r2SCAN+SOC gives electrons in ZnAl2GeN4 (I-42m) a Seebeck coefficient S at T = 900 K and doping concentration 1e+18 cm⁻³ of -474 uV/K, a Seebeck coefficient S at T = 900 K and doping concentration 1e+19 cm⁻³ of -280 uV/K and a Seebeck coefficient S at T = 900 K and doping concentration 1e+20 cm⁻³ of -114 uV/K.
PBEsol gives tetragonal Cu2FeBr4 (I-42m, no. 121) a magnetic moment per atom of 0.00 Bohr magnetons per atom.
r2SCAN predicts that orthorhombic NiPdB (Fdd2, no. 43) has a bulk modulus of 214 GPa.
r2SCAN predicts that a (2 1 1)-oriented cubic Au7Sb surface (Fm-3m, no. 225) has a surface energy γ of 0.66 J/m2.